1. a-Sn₀.₅₄Ga₀.₃₇Si₀.₀₉O₁.₈₁: DFT-r2SCAN (remark: a learned potential made the glass) static dielectric constant 13.106
2. cubic Cr₃B₇O₁₃Br boracite: r2SCAN+U largest spin moment within a sphere 3.16 μB, mean spin splitting in the top 1 eV of filled states 0.002 eV, mean spin splitting in the bottom 1 eV of empty states 0.00 eV, best other order less best altermagnet 5.6 meV per magnetic atom